Simulation summary

Formula, Space group, Functional, r2SCAN logarithmically averaged phonon energy ħω_log [meV], r2SCAN London penetration depth λ_L in the clean limit [nm], Intrinsic coherence length ξ_0 from r²SCAN [nm], Relative spread of the superconducting gap Δ_k across the Fermi surface in r2SCAN [%], Electron–phonon coupling constant times mean square phonon energy in r2SCAN [meV²]
Ti3Nb2Mo, "P2_1/m, No. 11", r²SCAN, 16.1, 74, 32, 27, 276